{"formula": "cubic Li4RhPd6P6", "sg": "Im-3m, No. 229", "xc": "r2SCAN", "net moment [μB/formula unit]": 0.00}
{"formula": "tetragonal KLaTi2Bi2O2", "sg": "P4/nmm, No. 129", "xc": "r2SCAN+rVV10", "net moment [μB/formula unit]": 0.00}